First-principles data

B6CdTi4 (P-6m2, no. 187) by r2SCAN => formation enthalpy -0.91 eV per atom
PtSSi (Pca2_1, no. 29) by r2SCAN => formation enthalpy -0.83 eV per atom